Computed values

r²SCAN gives the cristobalite-type PON (011) surface [I212121, #24] a surface energy of 1.26 J/m2.

MACE-MPA-0 (machine-learned potential) gives K2BiSbS2Te2 [Pm, #6] (1 + 1 superlattice) a Debye characteristic temperature from elastic data of 169.7 K.

r2SCAN+DMFT at 600 K with J = 0.85 eV and a fixed double counting, paramagnetic gives Cr3Rh5 [Amm2, #38] (j: 0.85, double counting: fixed, bands: r2scan, kelvin: 600) a charge gap of the paramagnetic DMFT solution of 0.0 eV, a max. long-lived local moment mz (DMFT, PM phase) of 2.77 μB and a largest unscreened (instantaneous) local moment along one axis within DMFT of 3.31 μB.

r²SCAN predicts that LaNi2Sn [Pnma, #62] has a N(EF) of 0.38 per eV per atom.